Simulation summary

1. BaSb<sub>2</sub>Se<sub>4</sub> (Cc, No. 9): r2SCAN+rVV10 conventional cell volume 836.4 Å³, number of atoms in the cell 28
2. PdGaO<sub>2</sub> (P6<sub>3</sub>/mmc, No. 194): r²SCAN conventional cell volume 90.24 Å³, number of atoms in the cell 8, volume per atom 11.28 Å³
3. ZrSiSb<sub>2</sub> (Amm2, No. 38): PET-OMat-S (machine-learned potential) conventional cell volume (Z = 2) 180.1 Å³
4. Cs<sub>2</sub>HgZn<sub>2</sub>Br<sub>6</sub> (P-1, No. 2): r2SCAN+rVV10 conventional cell volume (Z = 1) 403.3 Å³
5. BaCa<sub>5</sub>Te<sub>6</sub> (C2/m, No. 12): r2SCAN+rVV10 conventional cell volume 811.7 Å³, number of atoms in the cell 24
6. La<sub>2</sub>RhAl<sub>4</sub>Ge<sub>2</sub> (I4/mmm, No. 139): r²SCAN conventional cell volume (Z = 2) 376.0 Å³
7. GaAl<sub>2</sub>As<sub>3</sub> (P-3m1, No. 164): PET-OMat-S (machine-learned potential) conventional cell volume (Z = 2) 228.2 Å³
8. La<sub>2</sub>Fe<sub>2</sub>MnRhSi<sub>4</sub> (C222, No. 21): PBEsol conventional cell volume 324.9 Å³, number of formula units Z 2, volume per atom 16.25 Å³
9. CuCr<sub>5</sub>Se<sub>8</sub> (F-43m, No. 216): MACE-MPA-0 (machine-learned potential) conventional cell volume (56 atoms) 1177 Å³, volume per atom 21.02 Å³
10. HfSn<sub>2</sub>GeO<sub>8</sub> (Imm2, No. 44): PET-OMat-S+D3(BJ) (machine-learned potential) conventional cell volume (Z = 2) 282.0 Å³
11. HfIrCuIn (F-43m, No. 216): rSCAN conventional cell volume 266.6 Å³, number of formula units Z 4, volume per atom 16.66 Å³
12. nickeline (NiAs) (P63/mmc): r²SCAN conventional cell volume (Z = 2) 56.36 Å³
13. TiIr (P4/mmm): PBEsol conventional cell volume 29.20 Å³, number of formula units Z 1, volume per atom 14.60 Å³
14. In2S (C2/m): PET-OMat-S (machine-learned potential) conventional cell volume (12 atoms) 332.1 Å³
15. AgAlSeS (I2<sub>1</sub>2<sub>1</sub>2<sub>1</sub>, No. 24): r²SCAN conventional cell volume (16 atoms) 365.1 Å³
16. SrScIn (P4/nmm, No. 129): rev-vdW-DF2 conventional cell volume (Z = 2) 191.8 Å³, volume per atom 31.96 Å³
17. FeCo<sub>2</sub>Ni<sub>2</sub> (P4/mmm, No. 123): r²SCAN conventional cell volume (Z = 4) 217.4 Å³
18. aluminum tantalate (Cmmm, No. 65): MACE-MPA-0 (machine-learned potential) conventional cell volume 127.4 Å³, number of formula units Z 2
19. MoPdS4 (P21/c): r²SCAN conventional cell volume (Z = 2) 200.9 Å³
20. ZrPtS<sub>4</sub> (P2/m, No. 10): PET-OMAD-S+D3(BJ) (machine-learned potential) conventional cell volume (6 atoms) 110.2 Å³, volume per atom 18.36 Å³
21. V<sub>3</sub>PtN (Pm-3m, No. 221): HSE06 conventional cell volume (Z = 1) 58.55 Å³
22. CuAu<sub>3</sub>ZnGa (P2<sub>1</sub>/m, No. 11): r²SCAN conventional cell volume 189.4 Å³, number of atoms in the cell 12
23. Ti<sub>3</sub>MoGa (Cmcm, No. 63): r²SCAN conventional cell volume (Z = 4) 318.2 Å³
24. Fe<sub>6</sub>SiP<sub>2</sub> (P-62m, No. 189): PBE conventional cell volume (Z = 1) 102.4 Å³
25. IBrCl2 (Cm): PET-OMat-S+D3(BJ) (machine-learned potential) conventional cell volume 272.3 Å³, number of atoms in the cell 8
26. NaCl-type indium arsenide: r²SCAN conventional cell volume 183.6 Å³, number of atoms in the cell 8
27. SrAgAlGa<sub>5</sub> (P4mm, No. 99): r²SCAN conventional cell volume (Z = 1) 163.6 Å³
28. Ba6N2AsP (Fm-3m): PET-OMAD-S+D3(BJ) (machine-learned potential) conventional cell volume 1170 Å³, number of atoms in the cell 40, volume per atom 29.24 Å³
29. Zr2PTe2 (R-3m): r2SCAN+D4 conventional cell volume (hexagonal axes) 381.8 Å³, number of atoms in the cell 15
30. Mg2Sc (P63/mmc): r²SCAN conventional cell volume (Z = 2) 142.1 Å³
31. TaOs (Pm-3m, No. 221): PBE conventional cell volume 32.40 Å³, number of atoms in the cell 2
32. tetragonal MgSnBi₂ (I4̄2d): PET-OMAD-S (machine-learned potential) conventional cell volume (Z = 4) 596.7 Å³